Computed values

optB88-vdW run on TaW3Cu2 (No. 65) finished: unit-cell volume (12 atoms) = 182.2 Å³, volume per atom = 15.18 Å³
PBEsol run on ZrTi2N3 (I4/mmm) finished: unit-cell volume (Z = 2) = 123.4 Å³, volume per atom = 10.28 Å³
HSE06 run on BaSrI4 (No. 166) finished: unit-cell volume (hexagonal axes) = 818.1 Å³, number of atoms in the cell = 18
r2SCAN run on Hf2Mn3Al (R-3m) finished: unit-cell volume (hexagonal axes, Z = 3) = 293.4 Å³
HSE06 run on K2Sb4O11 (No. 12) finished: unit-cell volume (Z = 4) = 1059 Å³, volume per atom = 15.58 Å³
PBEsol run on Al3B2P5 (Imm2) finished: unit-cell volume = 329.7 Å³, number of formula units Z = 2, volume per atom = 16.48 Å³
r²SCAN+rVV10 run on Ag2SbTe3 (No. 71) finished: unit-cell volume (Z = 2) = 317.0 Å³
r²SCAN+rVV10 run on RuBr2F (No. 71) finished: unit-cell volume (Z = 2) = 173.0 Å³
PBEsol run on α-LiFeO2-type lithium indium oxide finished: unit-cell volume = 174.5 Å³, number of atoms in the cell = 16
PBEsol run on Sr3Ti2SnO9 (P4/mmm) finished: unit-cell volume (15 atoms) = 185.1 Å³, volume per atom = 12.34 Å³
r²SCAN+rVV10 run on CSi3 (No. 187) finished: unit-cell volume (8 atoms) = 117.9 Å³
PET-OMAD-S (machine-learned potential) run on ZrTa3Si4 (No. 6) finished: unit-cell volume (8 atoms) = 124.2 Å³
PBEsol run on Y3TiN (Pm-3m) finished: unit-cell volume = 107.5 Å³, number of atoms in the cell = 5
MACE-MPA-0 (machine-learned potential) run on HfZr3O8 (No. 71) finished: unit-cell volume = 316.4 Å³, number of formula units Z = 2
r2SCAN run on cobalt diantimonide (No. 18) finished: unit-cell volume = 241.2 Å³, number of atoms in the cell = 12
LAK run on perovskite gadolinium manganite finished: unit-cell volume (20 atoms) = 239.4 Å³, volume per atom = 11.97 Å³
PBE+D3(BJ) run on Ba3Sr2Bi3 (No. 115) finished: unit-cell volume (Z = 1) = 330.8 Å³
r2SCAN run on Co3MnS4 (No. 215) finished: unit-cell volume = 154.6 Å³, number of formula units Z = 1, volume per atom = 19.32 Å³
r2SCAN run on BaNiPb3 (No. 107) finished: unit-cell volume = 281.8 Å³, number of formula units Z = 2, volume per atom = 28.18 Å³
r2SCAN run on SnGeSi12 (No. 160) finished: unit-cell volume (hexagonal axes) = 892.3 Å³, number of atoms in the cell = 42
SevenNet-l3i5 (machine-learned potential) run on IrCo2NiSi8 (No. 160) finished: unit-cell volume (hexagonal axes, Z = 3) = 488.2 Å³, volume per atom = 13.56 Å³
WC run on Rb2LiBi (No. 63) finished: unit-cell volume = 646.2 Å³, number of atoms in the cell = 16
r2SCAN run on Ca4Cu5O10 (No. 67) finished: unit-cell volume = 928.0 Å³, number of formula units Z = 4
PBEsol run on La4CdNiO4 (No. 65) finished: unit-cell volume (Z = 2) = 420.1 Å³
r2SCAN run on IrIn2BiO8 (No. 65) finished: unit-cell volume (24 atoms) = 306.4 Å³
LDA run on tin carbide (No. 44) finished: unit-cell volume = 208.7 Å³, number of formula units Z = 6, volume per atom = 17.39 Å³
SevenNet-0 (machine-learned potential) run on MgTaIrZn (No. 216) finished: unit-cell volume = 257.6 Å³, number of atoms in the cell = 16
r²SCAN+rVV10 run on Li2HgCl4 (No. 121) finished: unit-cell volume (Z = 2) = 331.2 Å³
PET-OMat-S (machine-learned potential) run on MnFePt3Ni3 (P-4m2) finished: unit-cell volume (8 atoms) = 103.5 Å³, volume per atom = 12.94 Å³
optB86b-vdW run on Ta3Te2Se4 (No. 156) finished: unit-cell volume (9 atoms) = 211.8 Å³
rev-vdW-DF2 run on In5PAs4 (No. 119) finished: unit-cell volume (20 atoms) = 569.2 Å³
r2SCAN run on MgFePt2 (P4/mmm) finished: unit-cell volume (4 atoms) = 58.87 Å³